Calculated properties

When ScInW2O8 (P-3m1) (at 6 GPa) is calculated with DFT-PBEsol, the frequency of the lowest Γ-point optical mode (negative values denote imaginary frequencies) is -72.37 cm-1, the relative permittivity εr (electronic contribution, averaged over directions) is 4.123, the n_avg (long-wavelength limit, mean over directions) is 2.030 and the refractive index difference ne − no is -0.128.
We ran MACE-MPA-0 (machine-learned potential) on Rb2MnI4 (I4/mmm) (remark: not the ground state) and found that its frequency of the lowest Γ-point optical mode (negative values denote imaginary frequencies) is 26.06 cm-1.
When LuInNb2O8 (Cm) is calculated with DFT (r2SCAN), the frequency of the lowest Γ-point optical mode (negative values denote imaginary frequencies) is 62.42 cm-1.
We ran PET-OMat-S (machine-learned potential) on Ti4CuGaN2 (P-6m2) and found that its frequency of the lowest Γ-point optical mode (negative values denote imaginary frequencies) is 81.88 cm-1.
We ran DFT-PBEsol on chalcopyrite-type CuPN₂ (uniaxial strain ∥ [001]: -1.2%) and found that its frequency of the lowest Γ-point optical mode (negative values denote imaginary frequencies) is 117.3 cm-1, its relative permittivity εr (electronic contribution, averaged over directions) is 6.848, its n_avg (long-wavelength limit, mean over directions) is 2.617 and its refractive index difference ne − no is -0.045.
When Cd₂SSe (P4̄m2) is calculated with PET-MAD-S 1.6 (machine-learned potential), the frequency of the lowest Γ-point optical mode (negative values denote imaginary frequencies) is 38.90 cm-1.
When Sr₅MgS₆ (C2/m) (uniaxial strain ∥ [010]: +2.4%) is calculated with hybrid DFT (HSE06), the frequency of the lowest Γ-point optical mode (negative values denote imaginary frequencies) is 59.33 cm-1.
When tetragonal yttrium dicarbide (uniaxial strain ∥ [110]: -2%) is calculated with HISS, the frequency of the lowest Γ-point optical mode (negative values denote imaginary frequencies) is 326.5 cm-1.